We ran the RPA on formation and cohesion (on r2SCAN's orbitals) on quaternary Heusler MnFeCoGa (F-43m) (remark: from α-Mn and ferromagnetic hcp Co) and found that its RPA formation energy is -0.089 eV/atom.

When dolomite-type SrSn(BO3)2 (R-3) is calculated with the RPA on formation and cohesion (on r2SCAN's orbitals) (remark: from white Sn), the RPA formation energy is -2.676 eV/atom.